Calculated properties

| Crystal | Symmetry | Method | Result |
|---|---|---|---|
| RbLi2AcBiSb | C2/m | hybrid DFT (HSE06) | volume of the unit cell 787.7 Å³; number of atoms in the cell 24; volume per atom 32.82 Å³ |
| LiPt2Al | Fm-3m | r²SCAN+rVV10 | volume of the unit cell (16 atoms) 210.2 Å³ |
| Ti2Cr2C3N | R-3m | DFT (r2SCAN) | volume of the unit cell (hexagonal axes) 216.3 Å³; number of formula units Z 3 |
| RhPb | P6/mmm | rev-vdW-DF2 | volume of the unit cell 127.0 Å³; number of formula units Z 3; volume per atom 21.17 Å³ |